Simulation summary

Within DFT-PBEsol, Ba2Sc8Ir5Pd3 (I4/mmm, no. 139) is found to have a conventional cell volume (Z = 2) of 727.2 Å³.